Calculations on FeNi (P-6m2, No. 187) with rVV10 yield a cell volume (2 atoms) of 22.88 Å³ and a volume per atom of 11.44 Å³.
With r²SCAN+rVV10, we obtain for PoTe (Fm-3m, No. 225) a cell volume of 273.4 Å³, a number of atoms in the cell of 8 and a volume per atom of 34.17 Å³.
With r2SCAN, we obtain for GaNbSi2N4 (P-6m2, No. 187) a cell volume of 92.32 Å³ and a number of atoms in the cell of 8.
With r²SCAN+SOC, we obtain for Li2BaGeSe2S2 (Fmm2, No. 42) a cell volume (32 atoms) of 774.4 Å³.
Calculations on hexagonal VSi2 with r²SCAN+rVV10 yield a cell volume (9 atoms) of 111.9 Å³ and a volume per atom of 12.44 Å³.
Calculations on Ti2TaVGe2 (Immm) with MACE-MPA-0 (machine-learned potential) yield a cell volume (Z = 2) of 192.8 Å³ and a volume per atom of 16.07 Å³.
Calculations on WS3 (Pm-3m) with AM05 yield a cell volume (Z = 1) of 99.76 Å³ and a volume per atom of 24.94 Å³.
With r2SCAN, we obtain for ordered GeS0.5Se0.5 (I-42d, No. 122) a cell volume of 409.1 Å³ and a number of atoms in the cell of 16.
Calculations on AlBNSb (Pmm2) with PBEsol yield a cell volume of 57.40 Å³, a number of formula units Z of 1 and a volume per atom of 14.35 Å³.
Calculations on AuIn4 (Ccce, No. 68) with PBEsol yield a cell volume (Z = 4) of 484.4 Å³ and a volume per atom of 24.22 Å³.
With r2SCAN, we obtain for LaTaO4 (Cmc21) a cell volume (24 atoms) of 328.5 Å³.
With r2SCAN, we obtain for Cr3Co6In2Ga (Immm, No. 71) a cell volume of 300.5 Å³ and a number of atoms in the cell of 24.
Calculations on SbTaO4 (Pc, No. 7) with MACE-MPA-0 (machine-learned potential) yield a cell volume (12 atoms) of 167.7 Å³.
With PBE, we obtain for Ga6P5As (Cm, No. 8) a cell volume (24 atoms) of 516.3 Å³.
Calculations on BaCd2As2 (I4/mmm, No. 139) with HSEsol yield a cell volume (Z = 2) of 255.5 Å³.
With r²SCAN+rVV10, we obtain for K2UPuSe4 (P2/m, No. 10) a cell volume of 241.0 Å³ and a number of formula units Z of 1.
With optB86b-vdW, we obtain for CsInCl3 (Pm-3m, No. 221) a cell volume (5 atoms) of 156.9 Å³.
With HISS, we obtain for SrNb2Pt2 (I4/mmm, No. 139) a cell volume of 214.1 Å³, a number of atoms in the cell of 10 and a volume per atom of 21.41 Å³.
Calculations on TlY(SeO4)2 (C2/m, No. 12) with r2SCAN yield a cell volume (Z = 2) of 436.3 Å³.
Calculations on PdAu3In (P3m1) with PET-OMat-S (machine-learned potential) yield a cell volume (5 atoms) of 101.6 Å³.
Calculations on Ir3Al (I4/mcm, No. 140) with PET-MAD-S 1.6 (machine-learned potential) yield a cell volume of 223.4 Å³ and a number of formula units Z of 4.
Calculations on CaRh4Ga6 (P-6m2, No. 187) with r2SCAN yield a cell volume (11 atoms) of 178.8 Å³ and a volume per atom of 16.25 Å³.
With HSE06+D3, we obtain for KB6 (Pm-3m, No. 221) a cell volume (Z = 1) of 72.66 Å³.
Calculations on WC-type ZrTe with CHGNet 0.3.0 (machine-learned potential) (remark: doubtful: it relaxed to a cell whose proportions differ from the given one's by over 8%) yield a cell volume of 48.69 Å³ and a number of formula units Z of 1.
Calculations on C5H8Cl8V2O5 (P2_1/c, No. 14) with r²SCAN+D3(BJ)-ATM yield a cell volume of 1695 Å³, a number of atoms in the cell of 112 and a volume per atom of 15.13 Å³.
With PBEsol, we obtain for W2Mo3 (I4/mmm, No. 139) a cell volume of 154.6 Å³ and a number of formula units Z of 2.
Calculations on LiBa (Cmcm, No. 63) with PBE yield a cell volume of 358.9 Å³ and a number of formula units Z of 4.
With PBE, we obtain for SiGe (I-4m2) a cell volume (4 atoms) of 70.03 Å³.
Calculations on W2AlInO8 (Cm, No. 8) with HSE06 yield a cell volume of 260.4 Å³ and a number of formula units Z of 2.
With revPBE, we obtain for ordered Hf0.5Ti0.5O2 (P-4m2, No. 115) a cell volume of 65.87 Å³ and a number of atoms in the cell of 6.
With r2SCAN, we obtain for NaCd2GaSe3S (Cm, No. 8) a cell volume (Z = 2) of 429.3 Å³.
Calculations on PbSn4Se5 (I4/mmm) with PBEsol yield a cell volume of 534.1 Å³ and a number of atoms in the cell of 20.